Crystal; Space group; Theory; Remark; Result
LaCuOS (lanthanum copper oxysulfide); No. 129; r²SCANh; -; magnetic moment 0.00 μB/formula unit
Cd4MnSe2Te3; Imm2; GGA-PBEsol; not the ground state; net magnetic moment 5.00 μB per formula unit
UIn; P4/mmm; r²SCAN; "doubtful; another spin order may be lower"; total spin moment 2.20 μB/formula unit
K2RuOsO6; Fm-3m; r²SCAN; -; magnetic moment 0.00 μB/formula unit
NaK₃H₄; No. 221; HSE06+D3; -; total spin moment 0.00 μB/formula unit
Ru₃Cd₂O₈; No. 12; HSEsol; other calculations of this phase find no net moment; total spin moment 4.00 μB per formula unit
IrK₂RbO₂; No. 58; r²SCAN; -; net magnetic moment 0.00 μB per formula unit
Ba₂OS; No. 129; rev-vdW-DF2; -; net magnetic moment 0.00 μB/formula unit
AuI (gold(I) iodide); No. 138; r²SCAN; -; magnetic moment 0.00 μB per formula unit
AgCo; No. 156; GGA-PBEsol; another spin order may be lower; magnetic moment 1.65 μB per formula unit
Cu₂Ni₃Co₂; No. 8; GGA-PBEsol; another spin order may be lower; magnetic moment per formula unit 4.90 μB
ArNiF₄; No. 2; r²SCAN+rVV10; -; total spin moment 1.00 μB per formula unit